First-principles data

| Compound | Space group | Case | Functional | Remark | Result | observed |
|---|---|---|---|---|---|---|
| cubic Ti3GaN | Pm-3m | - | r²SCAN | - | imaginary dielectric function ε2 (interband only) at 0.5 eV 50; imaginary dielectric function ε2 (interband only) at 0.75 eV 37; imaginary dielectric function ε2 (interband only) at 1 eV 29; imaginary dielectric function ε2 (interband only) at 1.25 eV 22; imaginary dielectric function ε2 (interband only) at 1.5 eV 17; imaginary dielectric function ε2 (interband only) at 2 eV 21 | - |
| trigonal Mg4GeSiO8 | P3m1 | constrained to the Mg4SnSiO8 lattice | HSE06 | - | calculated direct band gap 5.503 eV | - |
| Ba2InGaO5 | Imma | - | HSE06 | - | calculated lowest direct bandgap 2.91 eV | - |
| trigonal NaLaCu2As2 | P-3m1 | - | r²SCAN | - | calculated Eg 0.0 eV | - |
| tetragonal CsMg4P2As | P4/mmm | - | r²SCAN | - | volume per atom 26 Å^3/atom | - |
| Cs5BiMo4O16 | C2/c | - | r²SCAN | - | electron band mass 3.10 m_e | - |
| rhombohedral Be2SiO4 | R-3 | - | r²SCAN | - | NN Be–O separation 1.63 Å; NN Si–O separation 1.63 Å | - |
| tetragonal Y4ScIn5 | P4/mmm | - | r²SCAN | - | bandwidth of hyperbolic dispersion 0.00 eV; avg. Im ε_inter for λ from 800 to 2500 nm 34 | - |
| TiNiSi-type YbPdSn | - | - | r²SCAN | - | Yb 5d projected DOS at the Fermi level (states/eV per Yb atom) 0.41; Yb 4f projected DOS at the Fermi level (states/eV per Yb atom) 1.38; Pd 4d projected DOS at the Fermi level (states/eV per Pd atom) 0.21; Sn 5s projected DOS at the Fermi level (states/eV per Sn atom) 0.035; Sn 5p projected DOS at the Fermi level (states/eV per Sn atom) 0.58 | - |
| Nb2Se3 (10-1) (P21/m) covered by Ti3AlN (110) (Pm-3m) | - | - | r2SCAN+rVV10 | - | interfacial work of separation 2.74 J/m^2; shortest film–substrate distance 2.51 Å; Φ(Ti3AlN) − Φ(Nb2Se3) -1.35 eV | - |
| rhombohedral Ga2Al2N3P | R3m | - | PBEsol | - | volume per atom 13 Å^3/atom | - |
| TiS2–single-layer MoSe2 interface | - | - | r2SCAN+rVV10 | - | work of separation without relaxation 0.299 J/m^2; interlayer distance 3.32 Å; work function Φ of the contact 5.94 eV; VL shift on addition of the two-dimensional layer -0.400 eV | - |
| orthorhombic BiPS4 | Ibca | sulfur-on-bismuth antisite, at (0, 0.25, 0.11), Wyckoff 8e, for the growth condition that minimizes the defect's E_f | r2SCAN+rVV10 with HSE06 band edges | further charges may be stable | defect formation energy at mid-gap 0.72 eV | - |
| rhombohedral TiNbMo4Ru2 (10-10) | R-3m | slab thickness = 6.4 Å | PBEsol | - | DOS near EF (about ±0.2 eV) 1.037 states/eV per atom | - |
| orthorhombic Sr2HgPAs | Cmc21 | - | mBEEF | - | volume per atom 28 Å^3/atom | - |
| K2CuP | Cmcm | - | r2SCAN+rVV10 | - | constant-volume specific heat (Cv, 298 K) 0.548 J/(g K) | - |
| CdOsO4 | Cmmm | - | r²SCAN | - | ΔHf -1.1 eV atom⁻¹ | - |
| rhombohedral GeSbTe3 | R3m | - | r²SCAN | - | superconducting transition temperature for μ* = 0.10 1.2 K; superconducting transition temperature for μ* = 0.16 0.42 K | - |
| hexagonal PdPtZn3Sn2 | P63/mmc | - | r²SCAN | - | ρ × λ (worst axis) 21.8 ×10⁻¹⁶ Ω m² | - |
| monoclinic Ag3ZrF7 | Cm | constrained to the Ag3TiF7 lattice | r²SCAN | - | calculated Eg 1.9 eV | - |
| trigonal YScRuO6 | P-31c | - | r²SCAN | - | Curie temperature 214 K; mean-field transition temperature TMF 276 K; Curie-Weiss temperature θCW 276 K; magnon bandwidth W 98 meV | - |
| tetragonal LaBiCu2O2Te2 | P4mm | - | r²SCAN | - | ΔHf -1.3 eV atom⁻¹ | - |
| hexagonal Sc4Pt2Sn | P63/mmc | - | r²SCAN | - | electron occupation of the 5p subshell per tin atom 3.3; tin 5p band centre (filled states only, Fermi level at zero) -2.73 eV | - |
| TaVGe4 | C2/m | - | r²SCAN | - | volume-normalized absorption cross section of a small nanosphere in water (400–700 nm) 9.1 μm²/μm³; volume-normalized absorption cross section of a small nanosphere in water (700–1350 nm) 4.3 μm²/μm³ | - |
| AgBiW2O8 | I-4 | - | r²SCAN | - | elastic tensor component C16 14.8 GPa | - |
| monoclinic BiP4O12 | C2/c | - | r²SCAN | - | phonon contribution to the Helmholtz free energy (T = 50 K) 94 meV atom⁻¹; phonon contribution to the Helmholtz free energy (T = 100 K) 93 meV atom⁻¹; phonon contribution to the Helmholtz free energy (T = 200 K) 85 meV atom⁻¹; phonon contribution to the Helmholtz free energy (T = 298 K) 71 meV atom⁻¹; phonon contribution to the Helmholtz free energy (T = 600 K) -3 meV atom⁻¹; phonon contribution to the Helmholtz free energy (T = 1000 K) -151 meV atom⁻¹ | - |
| monoclinic Li2TeIBr5 | Cm | uniaxially strained by +2% along [100] | HSE06+D3 | - | softest optical mode frequency at q = 0 (negative if unstable) 53.27 1/cm | - |
| ferroelectric CsH2PO4 | - | - | r²SCAN | - | B0 23 GPa | - |
| MgSe | P4/nmm | - | r²SCAN | - | r2SCAN-calculated ε_inf 4.69 | MgSe (rock-salt, Fm-3m): electronic permittivity = 5.95 |
| tetragonal La2Y2CBi2 | I4/mmm | - | r2SCAN+rVV10 | - | La 5d projected DOS at the Fermi level (states/eV per La atom) 1.36; La 4f projected DOS at the Fermi level (states/eV per La atom) 0.13; Y 4d projected DOS at the Fermi level (states/eV per Y atom) 0.91; C 2p projected DOS at the Fermi level (states/eV per C atom) 0.12; Bi 6s projected DOS at the Fermi level (states/eV per Bi atom) 0.007; Bi 6p projected DOS at the Fermi level (states/eV per Bi atom) 0.078 | - |
| Ti2NiZn | P4/mmm | - | r²SCAN | - | real permittivity ε′ at 633 nm 3.8; imaginary part of the dielectric function at 633 nm 18 | - |
| orthorhombic Y2Au4Zn3 | Cmce | - | r²SCAN | - | imaginary dielectric function ε2 (interband only) at 0.5 eV 102; imaginary dielectric function ε2 (interband only) at 0.75 eV 73; imaginary dielectric function ε2 (interband only) at 1 eV 47; imaginary dielectric function ε2 (interband only) at 1.25 eV 32; imaginary dielectric function ε2 (interband only) at 1.5 eV 26; imaginary dielectric function ε2 (interband only) at 2 eV 17 | - |